Simulation summary

| Formula | Space group | Case | Functional | Result |
|---|---|---|---|---|
| Y3RuNi2 | P4/mmm | - | SevenNet-0 (machine-learned potential) | C44 18.21 GPa; VRH Poisson's ratio 0.392; polycrystalline P-wave velocity 4.390 km/s; transverse wave speed c_T in a polycrystalline solid 1.849 km/s; Debye temperature (elastic) 230.6 K |
| In4HgAs4Se | No. 160 | - | PET-OMat-S (machine-learned potential) | C44 20.36 GPa; VRH Poisson's ratio 0.288; polycrystalline P-wave velocity 3.678 km/s; transverse wave speed c_T in a polycrystalline solid 2.008 km/s; Debye temperature (elastic) 214.8 K |
| Zn3Hg3Mg2Se8 | No. 156 | - | DFT (PBEsol) | C44 13.97 GPa; VRH Poisson's ratio 0.358; polycrystalline P-wave velocity 3.561 km/s; transverse wave speed c_T in a polycrystalline solid 1.674 km/s; Debye temperature (elastic) 190.1 K |
| Sn4Ni3Pt2 | No. 156 | - | MACE-MPA-0 (machine-learned potential) | C44 44.40 GPa; VRH Poisson's ratio 0.330; polycrystalline P-wave velocity 4.083 km/s; transverse wave speed c_T in a polycrystalline solid 2.059 km/s; Debye temperature (elastic) 261.5 K |
| ZnHgMg2Te4 | No. 156 | - | SevenNet-0 (machine-learned potential) | C44 10.41 GPa; VRH Poisson's ratio 0.358; polycrystalline P-wave velocity 3.166 km/s; transverse wave speed c_T in a polycrystalline solid 1.488 km/s; Debye temperature (elastic) 154.2 K |
| Hf2YN3 | No. 164 | - | PET-OMAD-S (machine-learned potential) | C44 186.0 GPa; VRH Poisson's ratio 0.224; polycrystalline P-wave velocity 6.318 km/s; transverse wave speed c_T in a polycrystalline solid 3.767 km/s; Debye temperature (elastic) 540.1 K |
| PbRu2O6 | P-31m | - | SevenNet-l3i5 (machine-learned potential) | C44 24.38 GPa; VRH Poisson's ratio 0.320; polycrystalline P-wave velocity 4.103 km/s; transverse wave speed c_T in a polycrystalline solid 2.113 km/s; Debye temperature (elastic) 292.6 K |
| IrSi2 | No. 225 | - | DFT-LDA | C44 33.76 GPa; VRH Poisson's ratio 0.439; polycrystalline P-wave velocity 4.969 km/s; transverse wave speed c_T in a polycrystalline solid 1.643 km/s; Debye temperature (elastic) 225.4 K |
| Mo2Ta3CN4 | No. 156 | - | PET-OMat-S (machine-learned potential) | C44 177.5 GPa; VRH Poisson's ratio 0.256; polycrystalline P-wave velocity 7.022 km/s; transverse wave speed c_T in a polycrystalline solid 4.022 km/s; Debye temperature (elastic) 603.5 K |
| Sn2LaKO6 | No. 123 | - | MACE-MPA-0 (machine-learned potential) | C44 72.86 GPa; VRH Poisson's ratio 0.266; polycrystalline P-wave velocity 6.464 km/s; transverse wave speed c_T in a polycrystalline solid 3.652 km/s; Debye temperature (elastic) 504.0 K |
| Ti8PbSi3N4 | R-3m | - | MACE-MPA-0 (machine-learned potential) | C44 64.13 GPa; highest Gamma-point phonon wavenumber of the calculated cell 562.5 cm-1; VRH Poisson's ratio 0.302; polycrystalline P-wave velocity 6.893 km/s; transverse wave speed c_T in a polycrystalline solid 3.674 km/s; Debye temperature (elastic) 516.3 K |
| Cd2Ag2ScLaP4 | No. 156 | 1 + 1 superlattice | PET-OMat-S (machine-learned potential) | C44 31.24 GPa; VRH Poisson's ratio 0.293; polycrystalline P-wave velocity 4.570 km/s; transverse wave speed c_T in a polycrystalline solid 2.471 km/s; Debye temperature (elastic) 297.0 K |